Computed values

[the learned potential PET-OMATPES, at its own relaxed structure and not DFT's] chromic fluoride (R3̄, no. 148): equilibrium volume predicted by a machine-learned interatomic potential = 12.66 Å3/atom, formation energy from a machine learning potential at its own optimized geometries = -3.037 eV/atom, machine-learned force field energy above the hull of competing phases at MLFF-optimised geometries = 98 meV atom⁻¹ [experiment: CrF3 (R-3c): formation enthalpy -265.2 kcal/mol (298 K)]